Simulation summary

Within PET-OMat-S (machine-learned potential), IrCoSi2 (Pmn21) is found to have a unit-cell volume of 105.8 Å³ and a number of atoms in the cell of 8.
Within r2SCAN+rVV10, Ge2Sb2S5 (P-3m1) is found to have a unit-cell volume of 199.3 Å³ and a number of formula units Z of 1.